In3AlGa2S3Se3 [Cm] by PET-OMat-S+D3(BJ) (machine-learned potential) → unit cell volume (Z = 4) 1210 Å³
rutile vanadium(IV) oxide by DFT-PBEsol (remark: doubtful) → unit cell volume 56.98 Å³, number of formula units Z 2, volume per atom 9.496 Å³
Cs4Ge(P2Se6)2 [Pca2_1, No. 29] by DFT-r2SCAN → unit-cell volume (Z = 4) 2853 Å³
AgMnS2 [P6_3/mmc, No. 194] by DFT-PBEsol → volume of the conventional unit cell (8 atoms) 133.6 Å³
SrCd2Sb2 [P-3m1] by MS2 → conventional cell volume 150.4 Å³, number of atoms in the cell 5
Al4P2AsSb [Pmm2, No. 25] by PBE+D3 → conventional cell volume 186.2 Å³, number of atoms in the cell 8
LaAlN2 [P3121] by r²SCAN+rVV10 → volume of the unit cell 174.2 Å³, number of formula units Z 3, volume per atom 14.52 Å³
TiNbNO3 [P2_1, No. 4] by MACE-MPA-0 (machine-learned potential) → unit cell volume (12 atoms) 128.0 Å³